Simulation summary

1. MoAcO<sub>3</sub> (Pnma): r2SCAN+U total magnetic moment per formula unit 0.00 μB
2. TaFeBa<sub>2</sub>O<sub>6</sub> (P4/mmm): LDA (remark: other calculations of this phase find no net moment) total magnetic moment per formula unit 3.17 μB
3. InPd<sub>2</sub>La (P6<sub>3</sub>/mmc): r2SCAN+rVV10 total magnetic moment per formula unit 0.00 μB
4. Ir<sub>8</sub>Ni<sub>15</sub>B<sub>6</sub> (Fm-3m): r²SCAN total magnetic moment per formula unit 10.18 μB
5. Co10CuNi (Cm): LDA (remark: another spin order may be lower) total magnetic moment per formula unit 15.81 μB
6. Cu<sub>16</sub>Y<sub>7</sub>LiO<sub>32</sub> (P2): B3LYP total magnetic moment per formula unit 0.00 μB
7. NiZnO<sub>2</sub> (Pmmm): r²SCAN total magnetic moment per formula unit 0.00 μB
8. Al<sub>4</sub>Ni<sub>2</sub>CoPt (P4mm): PBE total magnetic moment per formula unit 0.44 μB
9. SnCo<sub>4</sub>TiHf<sub>2</sub> (I4/mmm): r²SCAN total magnetic moment per formula unit 4.0 μB
10. CaCo2As2 (P4/nmm): r²SCAN total magnetic moment per formula unit 0.00 μB
11. CaCoB4 (Cmmm): PBEsol total magnetic moment per formula unit 0.00 μB
12. Cu6CdO8 (Fm-3m): r²SCAN (remark: the magnetic order is undecided) total magnetic moment per formula unit 1.85 μB
13. RaMnO3 (P63/mmc): r2SCAN+U total magnetic moment per formula unit 0.00 μB
14. Ru4AlGe3 (P4/mmm): r²SCAN total magnetic moment per formula unit 0.00 μB
15. Be<sub>2</sub>BaSiP (I4mm): PBEsol total magnetic moment per formula unit 0.00 μB
16. Mn<sub>2</sub>Ba<sub>3</sub>O<sub>5</sub> (Immm): PBEsol (remark: not the ground state) total magnetic moment per formula unit 6.61 μB